LiCmP4O12 [C2/c] was studied in r²SCAN, where its sizes of spin moments (with spin-orbit coupling, Cm) equals 6.30 μB and its net spin moment (with spin-orbit coupling) equals 6.84 μB per formula unit.